DFT (r2SCAN) predicts that Al4 Ca3 Ni4 (space group I4̄3m, no. 217) has an unscreened Drude ħω_p of 2.85 eV, a lowest plasmon frequency of 12.89 eV, a plasmonic quality factor −ε1/ε2 at 633 nm of 0.29, a solar absorptance αs (opaque) of 40 %, a daylight transmittance of a 10 nm film of 38 % and an avg. Im ε_inter for λ from 800 to 2500 nm of 48.
vdW-DF-C09 gives ordered TaZr₀.₅Ti₀.₅N₂ (space group Cmmm, no. 65) (remark: doubtful: it includes the strain energy of another functional's geometry) a formation energy of -1.85 eV per atom.
LC-ωPBE predicts that hemusite (Cu₆SnMoS₈) has a calculated smallest valence-to-conduction band gap at the same k-point of 6.765 eV.
DFT (r2SCAN) predicts that Ni1 Pt3 Sc4 (space group Pmmm, no. 47) has a Vzz(Ni) of 0.67 ×10²¹ V/m², an EFG asymmetry parameter η at the Ni site of 0.34, a magnitude of the Ni quadrupole coupling constant of 2.64 MHz and a highest ν_NQR(Ni) of 1.35 MHz.
DFT (r2SCAN) gives Ru3 Sb2 Ti2 (space group R3m, no. 160) an elastic modulus c11 of 329 GPa, an elastic modulus c12 of 133 GPa, an elastic modulus c13 of 126 GPa, an elastic modulus c33 of 313 GPa, an elastic modulus c44 of 86.3 GPa and an elastic modulus c14 of 3.3 GPa.
r2SCAN+rVV10 gives As3 Ba6 O2 (space group I4/mmm, no. 139) an unscreened Drude ħω_p of 1.49 eV, a minimum unscreened plasma energy over polarizations of 0.48 eV, a lowest plasmon frequency of 0.92 eV, a width Δ(ħω) of the transparency band above the plasmon of 0.95 eV, a solar absorptance αs (opaque) of 76 % and a daylight transmittance of a 10 nm film of 74 %.
DD-RSH-CAM gives Bi1 K1 Na2 O4 (space group I4̄2m, no. 121) a calculated Eg of 4.88 eV.
DFT (r2SCAN) predicts that ScTa2Ru5B2 (space group Cmmm) has a DOS(EF) (with SOC) of 0.34 per eV per atom and a SOC-corrected cohesive energy of 6.84 eV per atom.
hybrid DFT (HSE06) gives Co9 Ga1 Sc2 (space group P4/mmm, no. 123) a density of states N(E) averaged over approximately EF ± 0.4 eV of 0.220 states/eV per atom, a spin polarization near the Fermi level of 42.67 % and a largest on-site spin moment of 2.191 μB.
r2SCAN+DMFT at 600 K with a fixed double counting predicts that Fe1 Ni2 (space group Immm, no. 71) (double counting: fixed, kelvin: 600) has a relative DMFT spectral weight of the magnetic ions at the poorer gap edge (taken as 0 for no gap or a gap set by a wide band) of 0.00 %.
DFT (r2SCAN) gives Si2 Ti2 V1 (space group P4/mbm, no. 127) (-1% uniaxial strain along [110]) a density of states N(E) averaged over approximately EF ± 0.2 eV of 0.482 states/eV per atom, a strain energy of 1.265 meV per atom and a longitudinal stress in uniaxial tension (+) or compression (−) of -2.912 GPa.
DFT (r2SCAN) gives Al2 Ni1 (space group C2/m, no. 12) (-0.75% biaxial strain in the (100) plane) a density of states N(E) averaged over approximately EF ± 0.2 eV of 0.385 states/eV per atom, a strain energy of 1.350 meV per atom and a mean in-plane stress σ∥ (positive = tensile) of -1.997 GPa.